First-principles data

## monoclinic LaSc2N3 in C2/m
DFT (r2SCAN) results
volume of the conventional unit cell (144 atoms): 2169 Å³
volume per atom: 15.06 Å³

## tetragonal Ti2Ni in I4/mcm
PET-OMat-S (machine-learned potential) results
unit cell volume (Z = 4): 177.3 Å³

## tetragonal Mg5CdZn4Sn2 in I4/mmm
DFT-PBEsol results
conventional cell volume: 464.6 Å³
number of formula units Z: 2

## tetragonal Lu2VAl8 in P4/mmm
DFT-PBE results
unit cell volume: 201.6 Å³
number of formula units Z: 1

## tetragonal Ti2CuSb3 in P-4m2
DFT (r2SCAN) results
unit-cell volume (Z = 1): 118.5 Å³

## tetragonal TaNbO5 in P4/nmm
MACE-MPA-0 (machine-learned potential) results
volume of the unit cell: 205.5 Å³
number of formula units Z: 2
volume per atom: 14.68 Å³

## tetragonal SrSn2Pb in P4/mmm
DFT-PBE results
cell volume V (4 atoms): 120.6 Å³

## monoclinic LiH4BO4 in C2
vdW-DF-cx results
volume of the unit cell (20 atoms): 157.6 Å³
volume per atom: 7.880 Å³